DFT (r2SCAN) run on triiron aluminide (Fe3Al) in I4/mmm, -3% biaxial strain in the (001) plane finished: net magnetization = 1.78 μB per atom; vs experiment: unstrained Fe3Al (Fm-3m): saturation moment per atom 1.3 μB
DFT (r2SCAN) run on PdFeY4 in C2/c finished: net magnetization = 0.00 μB per atom
DFT (r2SCAN) run on Cu2AgCs2F7 in I4/mmm finished: net magnetization = 0.00 μB per atom
DFT (r2SCAN) run on hexagonal terbium trihydride (remark: 4f moments left out) finished: net magnetization = 0.00 μB per atom
DFT (r2SCAN) run on GeRuSiO6 in P1 finished: net magnetization = 0.01 μB per atom
DFT (PBEsol) run on CoPd5 in P-62m, spins 120° spiral finished: net magnetization = 0.00 μB per atom
DFT (PBEsol) run on VZrHfS6 in P312 finished: net magnetization = 0.11 μB per atom
DFT (r2SCAN) run on SnHf4Ge3Te4 in P-42m finished: net magnetization = 0.00 μB per atom